Simulation summary

| Compound | Space group | System | Method | Remark | Result | observed |
|---|---|---|---|---|---|---|
| Pb2CrTaO6 | Fm-3m | - | r²SCAN+U | - | magnetic moment 0.00 μB per atom | - |
| trigonal Te4As3PI4 | P3m1 | +0.8% axial strain in the [1-100] direction | r²SCAN+D3(BJ) | - | strain energy E_s 0.358 meV/atom; uniaxial stress (tension positive) 0.457 GPa | - |
| monoclinic ZrScPd16 | C2/m | - | HSE06 hybrid DFT | doubtful: it includes the strain energy of another functional's geometry | mixing energy relative to ScPd8 and ZrPd8 in the I4/mmm structure -0.289 meV/atom | - |
| hexagonal NbPd2Al | P63/mmc | - | PET-OMAD-S (machine-learned potential) | - | cell volume per atom 15.9 Å3/atom | - |
| Er3NiAl3Ge2 | P-62m | - | r2SCAN meta-GGA | 4f moments left out | magnetic moment 0.00 μB per atom | - |
| orthorhombic Ba2Sc2O5 | Ima2 | - | r2SCAN meta-GGA | - | crystal density 5.03 g/cm^3; energy above the convex hull of competing phases 33 meV/atom; cohesion energy 6.32 eV atom⁻¹ | - |
| C12H9ClN2O4 | P-1 | - | r²SCAN+rVV10 shifted to the HSE06 gap | - | calculated absorption threshold measured from the band-gap energy 0.13 eV; lowest photon energy with direct absorption coefficient α_dir ≥ 10 μm⁻¹ 2.99 eV; α_dir(589 nm) 0.00 per μm; ideal solar cell efficiency η (thickness L = 0.5 μm, direct absorption) 17.6 % | - |
| rhombohedral Cs5C16 (0001) | R-3m | - | r²SCAN+rVV10 | - | surface energy σ 0.30 J/m2 | - |
| trigonal KPbDyBr6 | P-31c | - | r²SCAN+rVV10 | - | formation energy -1.74 eV atom⁻¹ | - |
| cubic Mn8B | Fm-3m | - | r2SCAN meta-GGA | - | formation energy 0.01 eV atom⁻¹ | - |
| tetragonal V4CuRe3As4 | I4mm | - | GGA-PBEsol | doubtful: the cell and its end members may not have kept one structure | mixing energy relative to VCuAs and VReAs in the P4/nmm structure -35.56 meV/atom | - |
| tetragonal CaIr4Si2 | P42/mnm | - | r2SCAN meta-GGA | - | reflectance (λ = 450 nm) 54 %; reflectance (λ = 550 nm) 50 %; reflectance (λ = 633 nm) 51 %; reflectance (λ = 650 nm) 51 % | - |
| Pm-3m ScPd3(110) on P63/mmc K3Sb(10-10) | - | - | r²SCAN+rVV10 | this method failed a lab check: work of separation | work of separation (WoS) 1.34 J/m2 | - |
| tetragonal RbLaTe4 | P4/nbm | - | r²SCAN+rVV10 | - | closest Te–Te contact distance 2.79 Å; nearest-neighbour bond length d(La–Te) 3.33 Å; nearest-neighbour bond length d(Rb–Te) 3.75 Å | - |
| orthorhombic P4Se5 | Pna21 | - | G0W0 from r²SCAN (with r²SCAN's spin-orbit coupling added) | - | smallest direct bandgap in single-shot GW (G₀W₀) with spin–orbit effects 2.83 eV; calculated G0W0+SOC direct–fundamental gap difference 0.02 eV | - |
| tetragonal SnGe7C2 | I-4m2 | +0.75% axial strain in the [100] direction | r2SCAN meta-GGA | doubtful | electronic DOS in a window of about ±0.2 eV centered on the Fermi energy 0.147 states/eV per atom | - |
| C11b Cr2Al | - | -0.8% (110) biaxial strain | TM | - | electronic DOS in a window of about ±0.2 eV centered on the Fermi energy 0.825 states/eV per atom; average electron speed at the Fermi level 2.807 10⁵ m/s; strain energy E_s 2.044 meV/atom; mean in-plane normal stress in the tension-positive convention -3.352 GPa | - |
| hexagonal Ba3V2Se3S4 | P63 | - | r²SCAN+rVV10 | - | principal EFG component V_zz at the Ba site -10.9 ×10²¹ V/m²; asymmetry parameter of the electric field gradient at Ba 0.42; Ba NQCC (absolute value) 62.3 MHz; highest ν_NQR(Ba) 32.1 MHz; principal EFG component V_zz at the Se site 3.63 ×10²¹ V/m²; asymmetry parameter of the electric field gradient at Se 0.56 | - |
| tetragonal K2NaSbO4 (1 0 0) | I-4 | 12.2 Å slab | HISS+SOC | - | calculated band gap 5.17 eV | - |
| monoclinic SnSbP | Cm | - | r²SCAN+rVV10 | - | 5p orbital population per Sb atom (occupied states) 3.1; Sb 5p-band center vs. E_F (occupied states) -3.46 eV; 3p orbital population per P atom (occupied states) 3.5; P 3p-band center vs. E_F (occupied states) -4.46 eV | - |
| triclinic C14H16CuF6N8O6S2 | P-1 | - | r²SCAN+rVV10 | - | hole effective mass at 8° from [101] 34 mₑ | - |
| monoclinic Rb2AgCl7 (0 1 0) | C2/m | 13.7 Å slab | DFT-LDA | doubtful: it includes the strain energy of another functional's geometry | surface energy σ 0.24 J/m2 | - |
| triclinic niobium pentoxide (Nb2O5) | P-1 | Ge_{Nb}, 1 out of 8 | SOGGA11 | - | calculated HOMO-LUMO energy gap ΔE_HL 0.504 eV | - |
| monoclinic SrTiSiO5 | C2/c | V_{Ti} | r²SCAN with HSE06 band edges | further charges may be stable | number of unpaired electrons (q = +3) 1; number of unpaired electrons (q = +2) 0.00; number of unpaired electrons (q = +1) 1; number of unpaired electrons (q = -4) 0.00 | - |
| orthorhombic Ba4Se3S | Pmmm | - | r²SCAN+rVV10 | - | average Bader volume per Ba atom 28.4 Å³; average Bader volume per Se atom 43.0 Å³; average Bader volume per S atom 39.4 Å³ | - |
| tetragonal MgNi4Zn8 | I4/mmm | - | r2SCAN meta-GGA | - | ρλ product along the least favorable axis 16.3 ×10⁻¹⁶ Ω m² | - |
| strontium pyroantimonate weberite | - | electron transport | r²SCAN + SOC | - | maximum S²σ/τ at 300 K 2.4 ×10¹⁰ W/(m K² s); maximum S²σ/τ at 600 K 6.6 ×10¹⁰ W/(m K² s); maximum S²σ/τ at 900 K 12 ×10¹⁰ W/(m K² s) | - |
| monoclinic Ca3MgSb2N6 | C2/m | - | r²SCAN+rVV10 | - | crystal density 5.22 g/cm^3; energy above the convex hull of competing phases -4 meV/atom; cohesion energy 4.29 eV atom⁻¹ | - |
| anti-B-sesquioxide-type magnesium nitride | C2/m | - | r2SCAN meta-GGA | - | convex hull distance ΔE_hull 92 meV/atom; cohesion energy 3.77 eV atom⁻¹; crystal density 2.91 g/cm^3 | Mg3N2 (Ia-3): cohesive energy = 442.96 kcal/mol, or 3.8417 eV per atom (enthalpy of atomisation at 298.15 K); Mg3N2 (cubic, Ia-3): density = 2.71 g/cm³ (298 K) |
| Bi2MgPtO6 | P21/c | electrons | HSE06 + SOC | - | absolute Seebeck coefficient S(T = 900 K) at doping level N = 1e+18 cm⁻³ -702 μV K⁻¹; absolute Seebeck coefficient S(T = 900 K) at doping level N = 1e+19 cm⁻³ -504 μV K⁻¹; absolute Seebeck coefficient S(T = 900 K) at doping level N = 1e+20 cm⁻³ -309 μV K⁻¹; absolute Seebeck coefficient S(T = 900 K) at doping level N = 1e+21 cm⁻³ -132 μV K⁻¹ | - |
| monoclinic Ca2NiRhO6 | C2/m | - | r²SCAN+U | - | electron effective mass along b 0.76 mₑ; electron m* at 4° relative to the a axis 7.1 mₑ; electron effective mass at 4° from c* 49 mₑ | - |
| orthorhombic Cu2ZnGeS2Se2 | Fmm2 | - | PET-OMat-S (machine-learned potential) | - | lowest zone-centre optic mode frequency (negative when imaginary) 67.45 1/cm | - |